Simulation summary

[r²SCAN] YAuSb2 [P4/nmm]: wavelength of the reflectance dip = 690 nm, reflectance R(λ_dip) = 55 %
[r²SCAN] Ag2ZnIn [P4mm]: wavelength of the reflectance dip = 510 nm, reflectance R(λ_dip) = 73 %
[r²SCAN] SrGaAl3 [I4mm]: wavelength of the reflectance dip = 720 nm, reflectance R(λ_dip) = 50 %
[r²SCAN] Ti4InGeC2 [P-6m2]: wavelength of the reflectance dip = 400 nm, reflectance R(λ_dip) = 42 %
[r²SCAN] La2CuZnAl6 [P4mm]: wavelength of the reflectance dip = 460 nm, reflectance R(λ_dip) = 57 %
[r²SCAN] Ba2PtZn3Sn4 [P-4m2]: wavelength of the reflectance dip = 720 nm, reflectance R(λ_dip) = 48 %
[r²SCAN] HfTi2InN [P4/mmm]: wavelength of the reflectance dip = 660 nm, reflectance R(λ_dip) = 42 %
[r²SCAN] Nb2Pd2Pt [Immm]: wavelength of the reflectance dip = 480 nm, reflectance R(λ_dip) = 50 %
[r²SCAN] La5MgAl4 [P4/mmm]: wavelength of the reflectance dip = 570 nm, reflectance R(λ_dip) = 57 %
[r2SCAN+rVV10] Ca2LaBiN [P4/mmm]: wavelength of the reflectance dip = 740 nm, reflectance R(λ_dip) = 14 %
[r²SCAN] Y3Ni4Sn4 [Immm]: wavelength of the reflectance dip = 500 nm, reflectance R(λ_dip) = 35 %
[r2SCAN+rVV10] La6Ge2SiSe3 [C2/m]: wavelength of the reflectance dip = 550 nm, reflectance R(λ_dip) = 29 %
[r2SCAN+rVV10] BaLa2Te3 [P-3m1]: wavelength of the reflectance dip = 520 nm, reflectance R(λ_dip) = 12 %
[r²SCAN] Y3IrPtAl2Sn2 [Amm2]: wavelength of the reflectance dip = 440 nm, reflectance R(λ_dip) = 43 %
[r²SCAN] Mg5Au2 [Ibam]: wavelength of the reflectance dip = 700 nm, reflectance R(λ_dip) = 72 %
[r²SCAN] ZrZnSb2 [Amm2]: wavelength of the reflectance dip = 400 nm, reflectance R(λ_dip) = 46 %
[r²SCAN] Hf3Al4C6 [R-3m]: wavelength of the reflectance dip = 510 nm, reflectance R(λ_dip) = 24 %
[r²SCAN] ScCoAl3 [Pnma]: wavelength of the reflectance dip = 670 nm, reflectance R(λ_dip) = 43 %
[r²SCAN] NdCd [Pm-3m]: wavelength of the reflectance dip = 450 nm, reflectance R(λ_dip) = 46 %
[r²SCAN] Sc3NiPt2Sn3 [P-62m]: wavelength of the reflectance dip = 450 nm, reflectance R(λ_dip) = 47 %
[r²SCAN] HfB12 (hafnium dodecaboride) [Fm-3m]: wavelength of the reflectance dip = 570 nm, reflectance R(λ_dip) = 16 %
[r²SCAN] ZrRuRhGa [F-43m]: wavelength of the reflectance dip = 460 nm, reflectance R(λ_dip) = 40 %
[r2SCAN+rVV10] Ba2InBi2 [P4/mbm]: wavelength of the reflectance dip = 600 nm, reflectance R(λ_dip) = 40 %
[r2SCAN+rVV10] Cs2HgI [Cmcm]: wavelength of the reflectance dip = 500 nm, reflectance R(λ_dip) = 5 %
[r²SCAN] BaMgPd2 [R-3m]: wavelength of the reflectance dip = 510 nm, reflectance R(λ_dip) = 40 %
[r²SCAN] Sc5RuCu4 [P4/mmm]: wavelength of the reflectance dip = 420 nm, reflectance R(λ_dip) = 33 %
[r²SCAN] Sc2MoRh9 [P4/mmm]: wavelength of the reflectance dip = 470 nm, reflectance R(λ_dip) = 59 %
[r²SCAN] Hf4RuRh3 [P4/mmm]: wavelength of the reflectance dip = 500 nm, reflectance R(λ_dip) = 34 %
[r²SCAN] YScAuIn [F-43m]: wavelength of the reflectance dip = 600 nm, reflectance R(λ_dip) = 42 %
[r²SCAN] Ti2Ru4Ga3 [P-3m1]: wavelength of the reflectance dip = 450 nm, reflectance R(λ_dip) = 55 %
[r²SCAN] ScHf2Zr3 [P-62m]: wavelength of the reflectance dip = 720 nm, reflectance R(λ_dip) = 53 %
[r²SCAN] La2Rh4InGe3 [P-4m2]: wavelength of the reflectance dip = 490 nm, reflectance R(λ_dip) = 44 %